First-principles data

| Formula | Theory | Remark | Density of states within about 0.4 eV of the Fermi level [states/eV per atom] |
|---|---|---|---|
| face-centered cubic Au | LDA (VWN) | doubtful | 0.361 |